We ran r²SCAN on Ta2Se in P4/mmm and found that its cell volume V is 236.5 Å³, its number of formula units Z is 4 and its volume per atom is 19.71 Å³.
When Cu$_{3}$ScO$_{3}$ in P2/c, monoclinic is calculated with r²SCAN, the cell volume V (Z = 2) is 169.5 Å³ and the volume per atom is 12.11 Å³.
When ordered ZrSn$_{0.125}$Si$_{0.875}$ in P-1, triclinic is calculated with r²SCAN, the cell volume V (32 atoms) is 586.9 Å³.
We ran GGA-PBEsol on InGa$_{2}$PBi$_{2}$ in I-4m2, tetragonal and found that its cell volume V is 350.9 Å³ and its number of atoms in the cell is 12.
We ran MACE-MPA-0 (machine-learned potential) on Cd$_{4}$GeSiO$_{8}$ in P2/m, monoclinic and found that its cell volume V is 163.4 Å³, its number of formula units Z is 1 and its volume per atom is 11.67 Å³.
When Ge2H2Cl4 in P21/c is calculated with r2SCAN+D3(BJ), the cell volume V is 375.7 Å³ and the number of atoms in the cell is 16.
When Co$_{3}$Ni$_{4}$Cu in P3m1, trigonal is calculated with EAM (force field), the cell volume V (8 atoms) is 89.14 Å³ and the volume per atom is 11.14 Å³.
We ran MACE-MPA-0 (machine-learned potential) on Ba$_{2}$Pd$_{2}$TeSeO$_{12}$ in C2, monoclinic and found that its cell volume V is 553.9 Å³ and its number of formula units Z is 2.
When La6Sn3O2 in I4/mmm is calculated with GGA-PBEsol, the cell volume V is 617.3 Å³, the number of atoms in the cell is 22 and the volume per atom is 28.06 Å³.
We ran SevenNet-0+D3(BJ) (machine-learned potential) on Ag$_{2}$InF$_{5}$ in Cmcm, orthorhombic and found that its cell volume V is 575.2 Å³ and its number of atoms in the cell is 32.
We ran PET-OMAD-S (machine-learned potential) on MgAs2O6 in P-31m and found that its cell volume V (9 atoms) is 92.36 Å³.
We ran r²SCAN on SrNiGe2 in Cmcm and found that its cell volume V (16 atoms) is 315.7 Å³.